Computed values

## monoclinic Na<sub>2</sub>SiSe<sub>4</sub> (space group C2/m)
r2SCAN+rVV10 results
m<sub>e</sub>* at 6° from the (100) plane normal: 0.29 m0
effective mass of electrons along the crystallographic b axis: 1.1 m0
electron effective mass m<sub>e</sub>* at 6° from c: 1.7 m0

## La3Ni4Ga2 (space group C2/m)
DFT-r2SCAN results
phonon free energy at 50 K: 22 meV per atom
phonon free energy at 100 K: 15 meV per atom
phonon free energy at 200 K: -11 meV per atom
phonon free energy at 298 K: -48 meV per atom
phonon free energy at 600 K: -207 meV per atom
phonon free energy at 1000 K: -478 meV per atom

## monoclinic barium nickel germanide BaNi<sub>3</sub>Ge<sub>2</sub> (space group C2/m)
DFT-r2SCAN results
orbital-resolved DOS at E<sub>F</sub> for Ba 5d (eV⁻¹ per Ba atom): 0.48
orbital-resolved DOS at E<sub>F</sub> for Ni 3d (eV⁻¹ per Ni atom): 0.62
orbital-resolved DOS at E<sub>F</sub> for Ge 4s (eV⁻¹ per Ge atom): 0.030
orbital-resolved DOS at E<sub>F</sub> for Ge 4p (eV⁻¹ per Ge atom): 0.47

## Cr2GaC MAX phase (space group P63/mmc)
r2SCAN+SOC results
near-Fermi-level density of states (DOS, window half-width ≈ 0.2 eV): 0.723 states/eV per atom

## monoclinic (NH<sub>4</sub>)<sub>2</sub>S<sub>5</sub> (space group P2<sub>1</sub>/c)
r2SCAN+rVV10 results
electron effective mass m*: 1.60 m0

## ScIn3GaN5 (space group R3m)
DFT-r2SCAN results
length of lattice vector a: 3.449 Å
c lattice constant: 42.25 Å

## monoclinic Pd-Au-In compound PdAu<sub>4</sub>In (space group C2/m)
DFT-r2SCAN results
length of lattice vector a: 9.428 Å
length of lattice vector b: 4.156 Å
c lattice constant: 5.757 Å

## triclinic indium tungsten oxide In<sub>3</sub>WO<sub>6</sub> (space group P-1)
r2SCAN+U results
signed distance to the hull of all other phases (positive above): 104 meV per atom

## orthorhombic Ti-Fe-Co-Zn compound TiFeCoZn (space group Pmmm)
DFT-r2SCAN results
mean Bader atomic volume of titanium: 9.7 Å3
mean Bader atomic volume of iron: 13.7 Å3
mean Bader atomic volume of cobalt: 14.2 Å3
mean Bader atomic volume of zinc: 13.2 Å3

## hexagonal scandium aluminum carbide ScAl<sub>3</sub>C<sub>3</sub> (space group P6<sub>3</sub>/mmc)
r2SCAN + spin-orbit coupling results
remark: The undoped crystal's own electrons and holes change the coefficient by 10 μV/K or more up to 10¹⁹ per cm³ at 600 K and up to 10²⁰ at 900 K, and the second set's often at heavier doping and lower temperature too. Those values, of which some even have their sign reversed, hang on the gap, and on giving electrons and holes the same relaxation time. r2SCAN usually makes a gap too narrow. HSE06 gives these bands a gap of 0.74 eV
intrinsic electrical conductivity divided by the relaxation time at 300 K: 0.0097 ×10¹⁸ per Ω m s
intrinsic electrical conductivity divided by the relaxation time at 600 K: 0.43 ×10¹⁸ per Ω m s
intrinsic electrical conductivity divided by the relaxation time at 900 K: 1.9 ×10¹⁸ per Ω m s

## triclinic niobium molybdenum oxide Nb<sub>2</sub>MoO<sub>8</sub> (space group P1), Mo-on-Nb antisite defect (Mo<sub>Nb</sub>), Wyckoff site 1a, x = 0, y = 0, z = 0
DFT-HSE06 results
remark: further charges may be stable
donor level (+/0) above E<sub>v</sub>: 2.66 eV
donor level (+/0) below E<sub>c</sub>: 0.64 eV

## tetragonal Sr<sub>2</sub>TiGeO<sub>6</sub> (space group I4<sub>1</sub>/amd)
DFT-r2SCAN results
crystallographic density D<sub>x</sub>: 5.67 g/cc
signed distance to the hull of all other phases (positive above): 19 meV per atom
crystal binding energy relative to isolated atoms: 5.87 eV per atom

## orthorhombic molybdenum hafnium tantalum carbide MoHfTaC<sub>3</sub> (space group Imm2)
DFT-HSE06 results
E<sub>f</sub>: -0.55 eV per atom

## Ca2LaZn4 (space group Immm)
DFT-r2SCAN results
absorption cross section per unit volume of a small sphere in water from 400 to 700 nm: 35 μm²/μm³
absorption cross section per unit volume of a small sphere in water from 700 to 1350 nm: 4.7 μm²/μm³

## tetragonal B<sub>5</sub>N<sub>4</sub>Sb (space group I-4)
DFT-PBEsol results
wavenumber of the lowest-lying optical phonon at the Brillouin zone centre (negative if imaginary): 294.7 cm⁻¹
mean high-frequency relative permittivity: 7.359
mean linear expansion coefficient α at 300 K: 4.746 10⁻⁶/K
linear thermal expansivity normal to the c-axis at 300 K: 5.507 10⁻⁶/K
linear thermal expansion coefficient parallel to the c axis at 300 K: 3.224 10⁻⁶/K
Grüneisen γ(300 K): 1.296

## cubic Rh-Ni-Al compound Rh<sub>2</sub>NiAl (space group Fm-3m), (110) surface, film 10.4 angstroms in thickness
PET-OMat-S (machine-learned potential) results
surface energy σ: 1.92 J m⁻²

## orthorhombic Pd-Au-Sn compound Pd<sub>3</sub>Au<sub>2</sub>Sn<sub>8</sub> (space group Cmmm)
DFT-r2SCAN results
D(E<sub>F</sub>) with spin-orbit interaction: 0.45 per eV per atom

## heazlewoodite-type Ni<sub>3</sub>Se<sub>2</sub>
DFT-r2SCAN results
rigidity modulus: 53.8 GPa
modulus of elasticity: 140 GPa
Poisson's ratio σ: 0.30
crystallographic density D<sub>x</sub>: 7.47 g/cc
hydrostatic bulk modulus: 117 GPa
elastic anisotropy index Aᵁ: 0.15
expt.: density 7.2 g/cm³ (rhombohedral, pycnometer)

## M'-YTaO<sub>4</sub>, O interstitial (O<sub>i</sub>)
r2SCAN with HSE06 band edges results
double donor level (2+/+) above E<sub>v</sub>: 0.52 eV
double donor level (2+/+) below E<sub>c</sub>: 5.16 eV
donor level (+/0) above E<sub>v</sub>: 0.92 eV
donor level (+/0) below E<sub>c</sub>: 4.75 eV
transition level (0/2-) above E<sub>v</sub>: 2.65 eV
transition level (0/2-) below E<sub>c</sub>: 3.02 eV

## interface of Ba<sub>0.5</sub>Sr<sub>0.5</sub>Zr<sub>0.5</sub>Hf<sub>0.5</sub>O<sub>3</sub> with LaScO<sub>3</sub>, (001) orientation, at the in-plane lattice constant of LaScO<sub>3</sub>
a dielectric-dependent hybrid + spin-orbit coupling results
valence band lineup (first layer measured from the second layer): -0.476 eV
calculated E<sub>g</sub>(first layer): 5.793 eV
calculated E<sub>g</sub>(second layer): 6.168 eV

## MnMoW2B4 (space group Pmm2, orthorhombic)
DFT-r2SCAN results
real part of the dielectric function at 633 nm: -0.95
imaginary dielectric function ε<sub>2</sub>(633 nm): 24

## tetragonal Sc-Co-Zn compound Sc<sub>3</sub>Co<sub>2</sub>Zn (space group P4/mmm)
N12 results
net magnetic moment μ: 0.04 Bohr magnetons per atom

## orthorhombic CaB<sub>3</sub>O<sub>5</sub>(OH) (space group Pna2<sub>1</sub>)
DFT-r2SCAN results
static ε<sub>r</sub>: 6.9

## monoclinic zirconium molybdenum oxide ZrMoO<sub>5</sub> (space group C2/c)
DFT-r2SCAN results
magnitude of C<sub>Q</sub>(Mo): 1.88 MHz
maximum molybdenum nuclear quadrupole resonance (NQR) frequency: 0.528 MHz